DFT results

Task: estimate the PET-OMAD-S (machine-learned potential) result for monoclinic ordered TaMo<sub>0.5</sub>W<sub>0.5</sub>SiC<sub>3</sub> (space group Cm, monoclinic).
Answer: unit cell volume 295.9 Å³ and number of atoms in the cell 24

Task: estimate the r²SCAN result for orthorhombic BiVO<sub>4</sub> (space group Pnna, orthorhombic).
Answer: conventional cell volume (24 atoms) 311.3 Å³